Simulation summary

Task: estimate the r2SCAN meta-GGA result for SrAuPdSi2 (space group I-4m2).
Answer: unit-cell volume (10 atoms) 191.0 Å³ and volume per atom 19.10 Å³

Q: What does r2SCAN meta-GGA give for hexagonal Ru$_{2}$B$_{3}$ (ruthenium boride) (space group P6$_{3}$/mmc)?
A: The unit-cell volume is 93.52 Å³, the number of atoms in the cell is 10 and the volume per atom is 9.352 Å³.

Q: What does vdW-DF give for tetragonal intermetallic NbPt$_{6}$Sn (space group P4/mmm)?
A: The unit-cell volume (Z = 1) is 138.1 Å³.

Q: What does r2SCAN+rVV10 give for LiAuGa2Te4 (space group I-4)?
A: The unit cell volume (Z = 2) is 469.1 Å³.

Q: What does r2SCAN meta-GGA give for hexagonal NaSrSb (sodium strontium antimonide) (space group P6$_{3}$/mmc)?
A: The unit cell volume is 191.6 Å³ and the number of formula units Z is 2.

Q: What does CHGNet 0.3.0 (machine-learned potential) give for orthorhombic TiMnO$_{4}$ (titanium manganese oxide) (space group Pmn2$_{1}$) (remark: not the ground state)?
A: The unit-cell volume is 134.9 Å³ and the number of atoms in the cell is 12.

Q: What does DFT (PBEsol) give for triclinic CdHg$_{2}$S$_{2}$Se$_{4}$Zn$_{3}$ (space group P1) (remark: doubtful: it relaxed to a cell whose proportions differ from the given one's by over 8%)?
A: The unit cell volume is 289.1 Å³, the number of formula units Z is 1 and the volume per atom is 24.10 Å³.

Task: estimate the DFT (PBE) result for double perovskite tricalcium tungstate.
Answer: unit cell volume (Z = 2) 263.0 Å³ and volume per atom 13.15 Å³

Task: estimate the r2SCAN+rVV10 result for KNaMg2H2F4 (space group Immm).
Answer: cell volume V (40 atoms) 472.0 Å³ and volume per atom 11.80 Å³

Task: estimate the r2SCAN meta-GGA result for trigonal C$_{6}$GeSi$_{5}$ (space group P3m1).
Answer: cell volume V (12 atoms) 127.1 Å³

Q: What does r2SCAN+rVV10 give for rhombohedral ordered GeTe$_{0.8}$Se$_{0.2}$ (space group R3m)?
A: The volume of the unit cell (hexagonal axes, 30 atoms) is 789.3 Å³ and the volume per atom is 26.31 Å³.

Q: What does r2SCAN+U give for monoclinic Co$_{2}$GeO$_{6}$Sr (space group P2$_{1}$/c)?
A: The volume of the conventional unit cell is 493.2 Å³, the number of atoms in the cell is 40 and the volume per atom is 12.33 Å³.

Q: What does DFT-LDA give for trigonal Cr$_{5}$NiTe$_{6}$ (chromium nickel telluride) (space group P$\bar{3}$m1)?
A: The unit-cell volume (12 atoms) is 227.1 Å³.

Q: What does r2SCAN+rVV10 give for tetragonal Bi$_{3}$KLi$_{2}$Pt$_{2}$Rh$_{2}$Te$_{2}$Zr$_{3}$ (space group P$\bar{4}$m2)?
A: The cell volume V (15 atoms) is 347.7 Å³.

Q: What does r2SCAN meta-GGA give for YPtSi (space group Pnma)?
A: The unit-cell volume (Z = 4) is 223.3 Å³.

Q: What does rev-vdW-DF2 give for trigonal HfZrMoSe$_{6}$ (hafnium zirconium molybdenum selenide) (space group P312)?
A: The unit-cell volume is 207.6 Å³, the number of atoms in the cell is 9 and the volume per atom is 23.06 Å³.